DFT results

RuIr3 (R-3m)
functional: r2SCAN meta-GGA
cell volume (hexagonal axes, Z = 3): 169.4 Å³

hexagonal NaC (P-6m2)
functional: DFT-LDA
cell volume (2 atoms): 24.54 Å³
volume per atom: 12.27 Å³

NdMnRh3B (P6/mmm)
functional: r2SCAN meta-GGA
cell volume (12 atoms): 185.9 Å³

sudburyite (PdSb) (P63/mmc)
functional: r2SCAN meta-GGA
cell volume: 82.52 Å³
number of atoms in the cell: 4

monoclinic SnAgCsTe3 (C2/c)
functional: r2SCAN+rVV10
cell volume: 3756 Å³
number of atoms in the cell: 96

Tl3Mn3O3(BO3)2 (P321)
functional: r2SCAN meta-GGA
cell volume: 231.9 Å³
number of atoms in the cell: 17
volume per atom: 13.64 Å³

monoclinic SnIr16Si15 (Cm)
functional: r2SCAN meta-GGA
cell volume: 923.5 Å³
number of atoms in the cell: 64
volume per atom: 14.43 Å³

tetragonal GaCu2AsSe4 (I-4)
functional: PET-OMat-S+D3(BJ) (machine-learned potential)
cell volume: 366.4 Å³
number of atoms in the cell: 16

tetragonal NbTaN (P4/nmm)
functional: HSE06 hybrid DFT
cell volume (Z = 2): 77.75 Å³
volume per atom: 12.96 Å³

rhombohedral In5P3As2 (R-3m)
functional: r2SCAN meta-GGA
cell volume (hexagonal axes, 30 atoms): 648.7 Å³
volume per atom: 21.62 Å³

tetragonal Pb2CaS3 (I4/mmm)
functional: r2SCAN meta-GGA
cell volume (Z = 2): 307.9 Å³

orthorhombic Ti3HfS8 (Cmmm)
functional: WC
cell volume: 474.8 Å³
number of formula units Z: 2

tetragonal Al3P2Sb (I-4m2)
functional: PBE+D3
cell volume: 280.2 Å³
number of formula units Z: 2

hexagonal CuCs5P2 (P63/mmc)
functional: r2SCAN+rVV10
cell volume: 613.3 Å³
number of atoms in the cell: 16

tetragonal SnS (P42/mmc)
functional: SCAN
cell volume: 105.0 Å³
number of formula units Z: 2

YHfCu2Sn2 (P-3m1)
functional: r2SCAN meta-GGA
cell volume (6 atoms): 120.9 Å³